DFT results

With r2SCAN, we obtain for MgSnTeO6 (P312, no. 149) a unit cell volume (9 atoms) of 105.8 Å³.
Calculations on Nb2O5 (Pbam, no. 55) with PBEsol yield a unit cell volume of 240.8 Å³, a number of formula units Z of 2 and a volume per atom of 17.20 Å³.
Calculations on Sc2Bi (I4/mmm, no. 139) with PBE yield a unit cell volume (12 atoms) of 298.4 Å³.
With PBEsol, we obtain for MgBe2As2 (P-3m1, no. 164) a unit cell volume (5 atoms) of 78.67 Å³.
With r2SCAN, we obtain for LaMn6Ge6 (Amm2) a unit cell volume of 431.9 Å³, a number of formula units Z of 2 and a volume per atom of 16.61 Å³.
With PBEsol, we obtain for Sc3Pd2Cu (P-3m1, no. 164) a unit cell volume (Z = 2) of 206.0 Å³ and a volume per atom of 17.17 Å³.
Calculations on Mg2SnGeN4 (Pc, no. 7) with PBEsol yield a unit cell volume of 205.6 Å³ and a number of formula units Z of 2.
With r2SCAN, we obtain for LaAg7Ga5 (Imm2, no. 44) a unit cell volume of 469.6 Å³ and a number of atoms in the cell of 26.
With PBEsol, we obtain for Ge7C (Amm2, no. 38) a unit cell volume of 320.2 Å³, a number of atoms in the cell of 16 and a volume per atom of 20.01 Å³.
With r2SCAN, we obtain for Ca4Al2Si2O11 (C2, no. 5) a unit cell volume of 409.6 Å³ and a number of formula units Z of 2.
With MACE-MPA-0 (machine-learned potential), we obtain for Bi4As2Se3S (Cm) a unit cell volume (20 atoms) of 570.0 Å³ and a volume per atom of 28.50 Å³.
Calculations on NaCrPO4 (C2/c, no. 15) with r2SCAN+U+rVV10 yield a unit cell volume of 320.9 Å³ and a number of atoms in the cell of 28.
With PET-OMat-S+D3(BJ) (machine-learned potential), we obtain for KAg2PSe4 (I-42m, no. 121) a unit cell volume of 401.0 Å³ and a number of atoms in the cell of 16.
Calculations on BaSrAuAs (F-43m, no. 216) with PBEsol yield a unit cell volume of 454.3 Å³ and a number of atoms in the cell of 16.
With r2SCAN, we obtain for Y4MnFe3O12 (P-1, no. 2) a unit cell volume (Z = 1) of 224.0 Å³.
With r2SCAN, we obtain for La3Si2 (P4/mbm, no. 127) a unit cell volume of 282.4 Å³, a number of atoms in the cell of 10 and a volume per atom of 28.24 Å³.
With HISS, we obtain for A15 V3Ir (Pm-3n) a unit cell volume of 104.9 Å³, a number of atoms in the cell of 8 and a volume per atom of 13.11 Å³.
With MACE-MPA-0 (machine-learned potential), we obtain for MgCuO2 (R3m, no. 160) a unit cell volume (hexagonal axes) of 143.7 Å³ and a number of atoms in the cell of 12.
With TM, we obtain for PdCd2Au (Fmmm, no. 69) a unit cell volume of 278.5 Å³ and a number of formula units Z of 4.
Calculations on La2Ag6Al9 (P6/mmm, no. 191) with r2SCAN yield a unit cell volume of 351.7 Å³, a number of atoms in the cell of 17 and a volume per atom of 20.69 Å³.
With PBEsol, we obtain for BaGaPO (P3m1, no. 156) a unit cell volume (Z = 1) of 85.68 Å³.
With r2SCAN+rVV10, we obtain for Ta2WSe (P4/nmm) a unit cell volume (8 atoms) of 144.3 Å³ and a volume per atom of 18.04 Å³.
With PBEsol, we obtain for NbRhCu4 (F-43m, no. 216) a unit cell volume of 299.7 Å³ and a number of atoms in the cell of 24.
With LDA, we obtain for SiSn (Pmma) a unit cell volume of 102.6 Å³ and a number of atoms in the cell of 4.
With LDA, we obtain for GeBi2Sb2Te7 (P-3m1, no. 164) a unit cell volume (12 atoms) of 372.5 Å³.
Calculations on MgCdTe2 (P-4m2, no. 115) with SevenNet-0 (machine-learned potential) yield a unit cell volume of 141.5 Å³, a number of formula units Z of 1 and a volume per atom of 35.38 Å³.
Calculations on corundum-type Ga2O3 with PBEsol yield a unit cell volume (hexagonal axes) of 292.1 Å³ and a number of formula units Z of 6.
With PET-MAD-S 1.6 (machine-learned potential), we obtain for Sr3SnS (Pm-3m) a unit cell volume (5 atoms) of 181.6 Å³.
With r2SCAN+D3(BJ)-ATM, we obtain for C7H5As (Pc, no. 7) a unit cell volume (Z = 2) of 324.5 Å³.
With PBEsol, we obtain for Li3AgCl4 (I-42m, no. 121) a unit cell volume (16 atoms) of 341.1 Å³.
Calculations on Cu4In3Sn2Sb (P3m1, no. 156) with r2SCAN yield a unit cell volume of 203.1 Å³ and a number of atoms in the cell of 10.
With PBE+D3(BJ), we obtain for In5GaTe2Se4 (Cm) a unit cell volume of 727.8 Å³, a number of formula units Z of 2 and a volume per atom of 30.32 Å³.